DFT results

C28H32CdN2O4P2S4 in P-1
functional: r²SCAN+rVV10
volume: 10.7 Å³ per atom